First-principles data

formula; functional; remark; insulator density [g/cm³]; insulator's optical permittivity
a-Hf0.7Si0.3O2/GaN interface; DFT-r2SCAN; a learned potential made the glass; 6.655; 3.374
amorphous Zr0.7Nb0.3O2.15 on GaN; DFT-r2SCAN; a learned potential made the glass; 4.840; 4.393
amorphous Zr0.9La0.1O1.19N0.51 on GaN; DFT-r2SCAN; a learned potential made the glass; 5.491; 5.517
a-Zr0.7Mg0.3O1.7/WS2 monolayer interface; DFT-r2SCAN; "a learned potential made the glass; this method failed its lab check"; 4.769; 4.091
a-In0.8Mg0.2O1.4/WSe2 monolayer interface; DFT-r2SCAN; "a learned potential made the glass; this method failed its lab check"; 6.201; 4.276
a-Hf0.8Ti0.2O1.71N0.19/GaN interface; DFT-r2SCAN; a learned potential made the glass; 8.033; 4.603
a-Al2Zr2O7/GaN interface; DFT-r2SCAN; a learned potential made the glass; 4.21; 3.60